CsOH·4H2O (space group Amm2) / r2SCAN+rVV10 / net magnetic moment 0.00 μB per atom
ScTaN2 (space group P63/mmc) / r2SCAN / net magnetic moment 0.00 μB per atom
BaAg7O8 (space group Pm-3) / r2SCAN / formation energy -0.49 eV per atom
AgCuSn2 (space group P-3m1) / revPBE / lowest optical phonon at the zone centre (negative if imaginary) 89.40 cm⁻¹
Eu2Ir3PtSi4 (space group P-4m2) / PBE / largest atomic moment 6.62 μB / magnetisation 0.00 T / size of the spin polarisation at Fermi level 0.0 % / lead of parallel spins over the best other order -17 meV per magnetic atom
NaLi3CrO5 (space group P-1) / r2SCAN / formation energy -1.99 eV per atom
La2Be2O5 (space group C2/c) / HSE06 / formation energy -3.21 eV per atom
MgRhH2 (space group P4/mmm) / phonons alone in r2SCAN, at 300 K / mean free path of electrons at 300 K in r2SCAN 21.3 nm